monoclinic barium bismuthate (space group C2/m, monoclinic), O vacancy defect (VO), 8j, frac. coords. 0.04 0.26 0.3 by r2SCAN with HSE06 band edges (remark: further charges may be stable) -> transition level above valence band (+2/+1) 0.67 eV, transition level below conduction band (+2/+1) 0.01 eV, transition level above valence band (+1/0) 0.68 eV, transition level below conduction band (+1/0) 0.00 eV
gallium nitride (space group I432, cubic) by HSE06, on the structure from r2SCAN, of the electrons alone, at long wavelengths -> birefringence in HSE06 0.000, refractive index in HSE06 1.941 [measured: GaN (wurtzite, P63mc): refractive index 2.33 (visible range)]
HfTiZr4Ga4 (space group P4/m) by HSE06 hybrid DFT -> formation energy -0.61 eV per atom
CuPd8P2 (space group C2/m, monoclinic) by r2SCAN meta-GGA -> electrons per atom (filled shells, Pd 4d) 9.2, band centre from the Fermi level (filled shells, Pd 4d) -3.02 eV, electrons per atom (filled shells, Cu 3d) 9.8, band centre from the Fermi level (filled shells, Cu 3d) -1.87 eV, electrons per atom (filled shells, P 3p) 3.4, band centre from the Fermi level (filled shells, P 3p) -5.65 eV
InNaCs2H6 (space group Fm-3m, cubic) by HSE06 hybrid DFT -> calculated smallest direct gap 2.633 eV
ZnGaPS (space group R3m) by perturbation theory (r2SCAN) -> electronic permittivity, as AMSET was given it 7.2
gadolinium dichloride (space group P63/mmc, hexagonal) by r2SCAN+rVV10 -> exfoliation energy 13.2 meV/Å²
Zn0.629Pb0.371Te (space group F-43m, cubic), disordered solid solution by r2SCAN+rVV10 (remark: The cell didn't keep the structure that is given, since its atoms moved up to 1.3 Å from their sites and it was strained by 11%, so its values are those of a distorted form) -> mixing energy 5.7 meV/atom, interaction parameter 0.049 eV per shared site, density 6.43 g/cm³, volume above Vegard's law -6.1 %
monoclinic HfO2 (space group P21/c), C on O's site next to S on O's site by HSE06 hybrid DFT (remark: C_O–S_O(+6) may not be converged; a level of C_O–S_O may be missing) -> metastable transition level above valence band (+7/+6) 0.07 eV, metastable transition level below conduction band (+7/+6) 5.62 eV, metastable transition level above valence band (+6/+5) 2.90 eV, metastable transition level below conduction band (+6/+5) 2.79 eV
6H-zinc sulfide, neutral S vacancy defect (VS), 2a site (0, 0, 0.13), S-rich conditions by r2SCAN meta-GGA -> formation energy 4.03 eV
Sn2HgBeAs4 (space group I-42m, tetragonal) by PET-MAD-S 1.6 (machine-learned potential) -> formation energy -0.15 eV per atom
FeCo5Ge3 (space group P63/mcm), (10-10) surface by RPBE (remark: on the first side of (10−10), next to Co) -> barrier to splitting gaseous CH4 in RPBE 1.20 eV, transition-state energy for splitting CH4 in RPBE 1.20 eV, energy of CH4's fragments side by side in RPBE 0.87 eV
(001)-oriented AlHg2AgTe4 surface (space group I-42m, tetragonal) by r2SCAN+rVV10 -> surface energy 0.24 J/m²
RuMn2Ra3O9 (space group R3m, rhombohedral) by r2SCAN+U -> nearest neighbours (Mn–O) 1.90 Å, nearest neighbours (Ru–O) 1.99 Å, nearest neighbours (Ra–O) 2.92 Å
cesium pentafluoroaluminate (space group P4/mmm, tetragonal) by DFT (PBEsol) -> bulk modulus 29 GPa
Nb2Se3(10-1) (P21/m)/Cr2AlC(0001) (P63/mmc) by r2SCAN+rVV10 -> work of separation 2.30 J/m², shortest distance across 2.34 Å, contact potential 0.0920 eV
LiBC (space group P63/mmc), at 600 K by r2SCAN meta-GGA -> frequency below which heat is carried in 100 nm grains (50%) 528 cm-1, frequency below which heat is carried in 100 nm grains (90%) 915 cm-1
Pd4TiSc3 (space group I4/mmm, tetragonal) by r2SCAN meta-GGA -> shear modulus 34.5 GPa, Young's modulus 95.0 GPa, Poisson ratio 0.38, density 7.28 g/cm³, hydrostatic bulk modulus 127 GPa
SnCs2SbH (space group P21/m, monoclinic) by r2SCAN+rVV10 -> calculated band gap 0.72 eV
Li6SbH2I (space group Fm-3m, cubic) by HSE06 hybrid DFT -> calculated least direct gap 2.33 eV, calculated band gap with spin-orbit coupling 2.32 eV
Ga4ZnAg (space group P2/c, monoclinic) by r2SCAN meta-GGA -> states at the Fermi level 0.32 per eV per atom
film of Nb(110) on CaF2(110) by r2SCAN+rVV10 -> spacing 2.46 Å
Sc2GaVO6 (space group R3) by r2SCAN+U -> energy above hull 52 meV/atom, density 4.74 g/cm³
MoScO2 (space group C2/c, monoclinic) by r2SCAN+U -> quadrupole coupling size (Mo) 9.24 MHz, highest NQR line (Mo) 2.77 MHz, field gradient Vzz (O) 2.45 ×10²¹ V/m², field gradient's asymmetry (O) 0.08, quadrupole coupling size (O) 1.52 MHz, highest NQR line (O) 0.455 MHz